DFT results

| crystal | symmetry | system | method | remark | result |
|---|---|---|---|---|---|
| SbP5 | P21/m | - | r2SCAN | - | states at the Fermi level 0.10 per eV per atom |
| tetragonal Ta2Tc | I4/mmm | - | r2SCAN | - | states at the Fermi level per eV per atom of its element (Ta 5d) 0.30; states at the Fermi level per eV per atom of its element (Tc 4d) 0.18 |
| tetragonal MnNNi2Pd | P4/mmm | - | r2SCAN | - | shear modulus 81.5 GPa; Young's modulus 215 GPa; Poisson ratio 0.32; density 8.62 g/cm³; hydrostatic bulk modulus 196 GPa; universal anisotropy index 0.12 |
| tetragonal Li2CeCmMo4O16 | P-4 | - | r2SCAN+U shifted to the HSE06 gap | - | theoretical onset above band gap 0.61 eV; onset of direct absorption at 10 per μm 5.16 eV; direct absorption at 589 nm 0.00 per μm; efficiency of an ideal solar cell 0.5 μm thick by direct absorption 5.3 % |
| a-Si0.4N0.4O0.2 | - | antisite oxygen on the nitrogen site (O_N), mean value for the sites sampled | HSE06 | this method failed its lab check in oxides; a learned potential made the glass; the carrier often lies away from the defect | transition level above valence band (+1/-1) 2.50 eV; transition level below conduction band (+1/-1) 2.18 eV |
| Tl3La2TbS6 | C2/m | - | r2SCAN+rVV10 | - | electron density of states mass 1.9 m_e; effective density of conduction states at 300 K 6.4e+19 per cm³; distance to the next conduction band 0.13 eV; hole mass 0.42 m_e; hole density of states mass 0.44 m_e; effective density of valence states at 300 K 7.2e+18 per cm³ |
| hexagonal Ge3Nb7 | P63/mmc | - | r2SCAN | - | volume 17.6 Å³/atom |
| Y2CuHfO6 | P21/c | - | r2SCAN | - | energy of formation -3.15 eV/atom |
| triclinic C15H18ClIN2O2Pt | P-1 | - | r2SCAN+rVV10 | - | mean Bader charge (N) -1.27 e; mean Bader charge (H) 0.07 e; mean Bader charge (Pt) 0.83 e; mean Bader charge (C) 0.25 e; mean Bader charge (O) -1.20 e; mean Bader charge (I) -0.43 e |
| cubic CoFeGaIr | F-43m | - | r2SCAN | - | states at the Fermi level per eV per atom of its element (Fe 3d) 0.059; states at the Fermi level per eV per atom of its element (Co 3d) 0.12; states at the Fermi level per eV per atom of its element (Ir 5d) 0.21; states at the Fermi level per eV per atom of its element (Ga 4s) 0.025; states at the Fermi level per eV per atom of its element (Ga 4p) 0.15 |
| hexagonal AsCaCu | P63/mmc | - | r2SCAN | - | nearest neighbours (Cu–As) 2.40 Å; nearest neighbours (Ca–Cu) 3.12 Å |
| KLiCeS3 | P21/m | - | r2SCAN+rVV10 | - | energy above hull 40 meV/atom; cohesive energy 4.48 eV/atom; density 3.07 g/cm³ |
| tetragonal Br2Cl4Rb2V | I4/mmm | - | r2SCAN+U+rVV10 | - | electron density of states mass 1.7 m_e; effective density of conduction states at 300 K 5.8e+19 per cm³; distance to the next conduction band of its spin 0.03 eV; distance to the conduction bottom of the other spin 0.85 eV; hole mass 3.0 m_e; hole density of states mass 2.1 m_e |
| GeSiS3 | C2/m | - | r2SCAN+rVV10 | - | bulk modulus 28 GPa |
| tetragonal GaTaY | P4/nmm | - | r2SCAN | - | energy of formation -0.43 eV/atom |
| Na2InUCl8 | P2/m | - | r2SCAN+U | - | distance to the next valence band of its spin 0.00 eV; distance to the valence top of the other spin 2.81 eV |
| cubic ordered HgSe0.75S0.25 | P-43m | - | r2SCANh | - | net moment 0.00 μB/atom |
| triclinic C5H6N2O4 | P-1 | - | r2SCAN+rVV10 shifted to the HSE06 gap | - | refractive index at 589 nm (at 31° from a) 1.45; refractive index at 589 nm (at 14° from b) 1.71; refractive index at 589 nm (at 39° from c) 1.82 |
| monoclinic double perovskite NbO6ScSr2 | - | mobile holes (h⁺) | r2SCAN + SOC | - | highest power factor over relaxation time (300 K) 31 ×10¹⁰ W/(m K² s); highest power factor over relaxation time (600 K) 48 ×10¹⁰ W/(m K² s); highest power factor over relaxation time (900 K) 54 ×10¹⁰ W/(m K² s) |
| ScIn2AlN4 | R-3m | at 4 GPa | r2SCAN | - | theoretical band gap 2.22 eV |
| monoclinic Au7RhTi4 | C2/m | - | PBEsol | - | energy of formation -0.31 eV/atom |
| trigonal Cl2Gd2Si | P-3m1 | - | r2SCAN+rVV10 | - | volume 26.7 Å³/atom |
| CrB-type BW | - | - | r2SCAN | - | rms displacement at 298 K (W, a) 0.047 Å; rms displacement at 298 K (W, b) 0.044 Å; rms displacement at 298 K (W, c) 0.048 Å; rms displacement at 298 K (B, a) 0.060 Å; rms displacement at 298 K (B, b) 0.068 Å; rms displacement at 298 K (B, c) 0.059 Å |
| Pnma CaSnO3(010) on I4/mmm Sr2ZnN2(001) | - | - | r2SCAN+rVV10 | - | work of separation 2.80 J/m²; shortest distance across 2.22 Å; interface dipole 3.38 eV |
| TbCuSi | P63/mmc | - | r2SCAN | - | bulk modulus 102 GPa |
| argentojarosite (AgFe3H6O14S2) | - | - | r2SCAN+U | - | quadrupole coupling size (H) 0.260 MHz; highest NQR line (H) 0.199 MHz; field gradient Vzz (S) -1.73 ×10²¹ V/m²; field gradient's asymmetry (S) 0.01; quadrupole coupling size (S) 2.91 MHz; highest NQR line (S) 1.45 MHz |
| rhombohedral Ba2InPd6Sb | R-3m | - | r2SCAN | - | interband ε2 (0.5 eV) 29; interband ε2 (0.75 eV) 38; interband ε2 (1 eV) 37; interband ε2 (1.25 eV) 23; interband ε2 (1.5 eV) 18; interband ε2 (2 eV) 16 |
| monoclinic Ga3PdSn | P21/m | - | r2SCAN | - | electrons per atom (filled shells, Pd 4d) 9.2; band centre from the Fermi level (filled shells, Pd 4d) -4.15 eV; electrons per atom (filled shells, Ga 4s) 1.2; band centre from the Fermi level (filled shells, Ga 4s) -6.23 eV; electrons per atom (filled shells, Ga 4p) 1.9; band centre from the Fermi level (filled shells, Ga 4p) -4.28 eV |
| tetragonal AgAlTe4Zn2 | I-42m | platinum atom occupying a silver lattice site (Pt_Ag), substituted fraction x = 1/4 | r2SCAN | - | lattice constant a 6.167 Å; lattice constant c 12.31 Å; mean distance from the doped site to its 4 nearest neighbours 2.641 Å; change in volume per atom -1.149 % |
| monoclinic C12H10CuN6S2 | C2/c | - | r2SCAN+rVV10 | - | nearest neighbours (N–H) 1.00 Å; nearest neighbours (C–H) 1.08 Å; nearest neighbours (C–N) 1.18 Å; nearest neighbours (C–S) 1.62 Å; nearest neighbours (Cu–N) 1.93 Å |
| rhombohedral Ba3InS6Sm | R-3c | - | r2SCAN+rVV10 and r2SCAN | - | strongest infrared line 178 cm-1; strongest infrared line's intensity 1594 km/mol; total infrared intensity 4715 km/mol; highest polar longitudinal frequency 305 cm-1 |
| orthorhombic C2Cl5Pr4 | Immm | - | r2SCAN | - | interband ε2 (0.5 eV) 5.8; interband ε2 (0.75 eV) 2.4; interband ε2 (1 eV) 1.1; interband ε2 (1.25 eV) 0.28; interband ε2 (1.5 eV) 0.50; interband ε2 (2 eV) 4.6 |